DFT results

| formula | space group | theory | result |
|---|---|---|---|
| LuYO3 | P3m1 | SevenNet-0 (machine-learned potential) | volume of the unit cell (Z = 1) 66.59 Å³ |
| alpha-V2O5 | - | DFT (PBE) | volume of the unit cell (14 atoms) 201.2 Å³ |
| ordered ZnTe0.75Se0.25 | I4mm, no. 107 | r2SCAN+rVV10+SOC | volume of the unit cell 422.7 Å³; number of atoms in the cell 16 |
| AgAuCdSiS4 | I-4, no. 82 | DFT (PBEsol) | volume of the unit cell (16 atoms) 342.6 Å³ |
| hexagonal InGaO3 | P63/mmc, no. 194 | r2SCAN+rVV10 | volume of the unit cell 114.2 Å³; number of atoms in the cell 10; volume per atom 11.42 Å³ |
| Pb2NiN2 | I4/mmm, no. 139 | rev-vdW-DF2 | volume of the unit cell 174.3 Å³; number of atoms in the cell 10; volume per atom 17.43 Å³ |
| antiperovskite Sc3InB | Pm-3m | r2SCAN meta-GGA | volume of the unit cell 102.6 Å³; number of atoms in the cell 5; volume per atom 20.52 Å³ |
| Cu2Te | C2/m | r2SCAN+rVV10 | volume of the unit cell 224.8 Å³; number of formula units Z 4 |
| Sr2CaRh4Sb3 | P-4m2 | r2SCAN meta-GGA | volume of the unit cell (10 atoms) 223.5 Å³; volume per atom 22.35 Å³ |
| AgLiH2O2 | Pm, no. 6 | RPBE | volume of the unit cell 76.41 Å³; number of atoms in the cell 6 |
| ErMg2 | P63/mmc, no. 194 | DFT (PBE) | volume of the unit cell (Z = 4) 306.2 Å³ |
| Ba6SbP2I3 | C2/m, no. 12 | r2SCAN+rVV10 | volume of the unit cell (Z = 2) 1000 Å³; volume per atom 41.67 Å³ |
| Rb2AgTaS4 | Fddd, no. 70 | r2SCAN+rVV10 | volume of the unit cell (Z = 8) 1855 Å³ |
| BaGa2Ge2 | Cmcm, no. 63 | DFT (PBEsol) | volume of the unit cell (Z = 4) 470.8 Å³; volume per atom 23.54 Å³ |
| Sr7Bi8O24 | P1, no. 1 | SCAN | volume of the unit cell 605.3 Å³; number of atoms in the cell 39 |
| Pb2ZrSnO6 | R3m, no. 160 | DFT (PBE) | volume of the unit cell (hexagonal axes) 440.5 Å³; number of formula units Z 3; volume per atom 14.68 Å³ |